Crystal  Symmetry  System  Functional  Volume [Å³/atom]
Al4Ni2PtIr  #107  +1.5% uniaxial strain along [110]  MACE-MPA-0 (machine-learned potential)  13.3
Fr2CuI4  P21/m  -  r2SCAN+rVV10  43.9